PtO2 in P63mc, two-dimensional crystal, 4 layers
functional: PBE+D3(BJ)
cleavage energy: 0.48 J/m^2